{"compound": "CeY2UO8", "space_group": "Pmmm", "method": "r²SCAN", "average volume per atom [Å3/atom]": 12.7}
{"compound": "K2RbTlCl4", "space_group": "P2/m, monoclinic", "method": "GGA-PBEsol", "average volume per atom [Å3/atom]": 31.9}
{"compound": "samarium dititanate", "space_group": "Fd-3m, cubic", "method": "r²SCAN", "average volume per atom [Å3/atom]": 12.2}
{"compound": "Np3LiRb4O12", "space_group": "I4/mmm, tetragonal", "method": "r²SCAN+U", "average volume per atom [Å3/atom]": 16.0}
{"compound": "Ti3Cr2Ge3", "space_group": "P63/mcm", "method": "r²SCAN", "average volume per atom [Å3/atom]": 15.1}
{"compound": "C17H18OS2", "space_group": "Iba2", "method": "r²SCAN+rVV10", "average volume per atom [Å3/atom]": 9.9}
{"compound": "InVNbTi", "space_group": "P4/mmm, tetragonal", "method": "r²SCAN", "average volume per atom [Å3/atom]": 17.6}
{"compound": "Y3SbO7", "space_group": "Cmcm, orthorhombic", "method": "r²SCAN", "average volume per atom [Å3/atom]": 13.2}
{"compound": "In3Nb2HfTi6", "space_group": "Cmmm, orthorhombic", "system": "(001) plane strained biaxially by +1.2%", "method": "GGA-PBEsol", "average volume per atom [Å3/atom]": 18.3}
{"compound": "Al2PdCuZr2", "space_group": "C2/m, monoclinic", "method": "SevenNet-0 (machine-learned potential)", "average volume per atom [Å3/atom]": 16.9}
{"compound": "Sn3Pd8", "space_group": "C2/m, monoclinic", "system": "under uniaxial strain of +1.5% in the [100] direction", "method": "r²SCAN", "average volume per atom [Å3/atom]": 16.3}
{"compound": "ZnCr0.5Fe1.5O4", "space_group": "Fd-3m, cubic", "system": "randomly substituted solid solution", "method": "r²SCAN+U", "average volume per atom [Å3/atom]": 10.7}
{"compound": "Hg2CuBaF8", "space_group": "P-1, triclinic", "method": "r²SCAN", "average volume per atom [Å3/atom]": 15.3}
{"compound": "Pu3Si2", "space_group": "P21/c", "method": "r²SCAN", "average volume per atom [Å3/atom]": 23.5}
{"compound": "Sn4Ca", "space_group": "Imma, orthorhombic", "method": "r²SCAN", "average volume per atom [Å3/atom]": 27.5}
{"compound": "Al2InP3", "space_group": "Imm2, orthorhombic", "method": "DFT-LDA", "average volume per atom [Å3/atom]": 21.4}
{"compound": "GaInCuAgTe4", "space_group": "I-4, tetragonal", "method": "HSE", "average volume per atom [Å3/atom]": 30.7}
{"compound": "ordered InP0.25Sb0.75", "space_group": "R3m, rhombohedral", "system": "under uniaxial strain of -1.5% in the [0001] direction", "method": "r²SCAN", "average volume per atom [Å3/atom]": 32.5}
{"compound": "Ag2Cd2Pt", "space_group": "Cm, monoclinic", "method": "GGA-PBEsol", "average volume per atom [Å3/atom]": 17.2}
{"compound": "Co4RuNi", "space_group": "P-6m2", "method": "PET-OMat-S (machine-learned potential)", "average volume per atom [Å3/atom]": 11.5}
{"compound": "W13Ta3", "space_group": "Amm2, orthorhombic", "system": "under uniaxial strain of +2% in the [010] direction", "method": "PET-MAD-S 1.6 (machine-learned potential)", "average volume per atom [Å3/atom]": 16.4}
{"compound": "CuIr", "space_group": "Pm-3m, cubic", "method": "DFT-LDA", "average volume per atom [Å3/atom]": 12.5}
{"compound": "Sn2Ge5Si", "space_group": "R3m", "method": "GFN1-xTB (tight binding)", "average volume per atom [Å3/atom]": 26.0}
{"compound": "AlMn4Cu7SrGe3Se16", "space_group": "P1, triclinic", "method": "HSE", "average volume per atom [Å3/atom]": 23.7}